Computed values

Ti6CBi (R-3m) | r²SCAN | electrons per atom (filled shells, Ti 3d): 2.9 | band centre from the Fermi level (filled shells, Ti 3d): -1.61 eV | electrons per atom (filled shells, C 2p): 3.4 | band centre from the Fermi level (filled shells, C 2p): -3.96 eV | electrons per atom (filled shells, Bi 6s): 1.6 | band centre from the Fermi level (filled shells, Bi 6s): -12.19 eV
Zn3Mn2O5 (Cmc2_1, no. 36) | r²SCAN | density: 5.22 g/cm³ | energy above competing phases: 17 meV/atom | cohesive energy: 4.24 eV/atom
MgCrO4 (C2/m, no. 12) | r²SCAN | highest polar longitudinal frequency: 1087 cm-1
antimony(0001)/LaPd3(111) interface | r2SCAN+rVV10 | work of separation: 1.58 J/m² | shortest distance across: 2.64 Å | contact potential: 0.891 eV
SiC (Pbca, no. 61) | a fit to the RPA's screening (on r2SCAN's bands) | inverse range of the screening: 1.41 Å⁻¹
Bi2PuO4Cl (P4/mmm) | r²SCAN | sizes of spin moments (with spin-orbit coupling, Pu): 4.08 μB | net spin moment (with spin-orbit coupling): 4.54 μB per formula unit
TlPbInCl6 (P312, no. 149) | HSE | theoretical least direct gap: 4.12 eV | theoretical band gap with spin-orbit coupling: 3.83 eV | theoretical least direct gap with spin-orbit coupling: 3.96 eV
Na3CrI6 (P-31c, no. 163) | r2SCAN+rVV10 | net moment: 0.30 μB/atom